DFT results

At the DFT (PBEsol) level, CaMgAgAlS4 (space group I-4) shows a polycrystalline longitudinal sound velocity of 5.020 km/s, a transverse wave speed c$_T$ in a polycrystalline solid of 2.016 km/s and an elastic Debye temperature θ$_D$ of 238.1 K. According to r²SCAN+U, CrO(PO$_4$) (space group No. 9) has a bulk-to-shear modulus ratio of 1.43, a P-wave velocity V$_P$ of 5.74 km/s, a transverse sound velocity of 3.45 km/s, an average acoustic velocity of 3.82 km/s, a Debye temp. of 503 K and a theoretical minimum κ$_L$ of 1.4 W/m·K. At the r²SCAN+rVV10 shifted to the HSE06 gap level, Na$_3$LaCe$_2$Se$_6$ (space group No. 12) shows an index of refraction at 589 nm for light polarized perpendicular to the ab-plane of 2.14, an index of refraction along b at a wavelength of 589 nm of 2.27 and a refractive index n along [100] at λ = 589 nm of 2.27. According to diffusion Monte Carlo on cohesion (with LDA's fixed nodes, against r²SCAN+rVV10), hexagonal antiperovskite Ba$_3$SbN (space group No. 194) has a cohesive energy correction ΔE$_{coh}$ from diffusion quantum Monte Carlo of -0.35 eV per atom. At the HSE06 hybrid DFT level, Zr$_3$RhPd$_2$Al$_3$ (10$\bar{1}$0) (space group No. 189) (t$_{film}$ = 12.4 Å) shows an E$_{vac}$ − E$_F$ of 3.68 eV. At the r²SCAN+U level, AgCuGaF6 (space group C2/c) shows an energy above hull (E$_{hull}$) of 30 meV/atom and a ρ of 4.84 g/cm3. According to r2SCAN meta-GGA, Y5Mg3 (space group P4/mmm) has a number of electrons per f.u. not assigned to any atom of 0.50. According to AFQMC on the volume (with the RPA's size correction), Be$_2$AlPN$_4$ (space group No. 121) has a volume from auxiliary-field quantum Monte Carlo of 8.42 Å3/atom, an auxiliary-field quantum Monte Carlo correction to the volume of 0.6 % and a B$_0$ (AFQMC) of 232 GPa.